r²SCAN+U predicts that V3O2F6 (P-1) has a distance to the convex hull of 25 meV atom⁻¹ and a D_calc of 3.89 g/cm3.
r²SCAN+U gives V₄CrCuO₁₂ (C2, monoclinic) a distance to the convex hull of 26 meV atom⁻¹ and a D_calc of 3.61 g/cm3.
r²SCAN+rVV10 gives MgSb₄Se₇ (P3̄m1, trigonal) a distance to the convex hull of 24 meV atom⁻¹, a crystal binding energy relative to isolated atoms of 3.12 eV/atom, a D_calc of 5.63 g/cm3 and a formation energy with SOC of -0.454 eV/atom.
DFT-r2SCAN predicts that Hf2N2Se (P-3m1) has a distance to the convex hull of 14 meV atom⁻¹, a crystal binding energy relative to isolated atoms of 6.85 eV/atom, a D_calc of 10.29 g/cm3 and a formation energy with SOC of -1.875 eV/atom.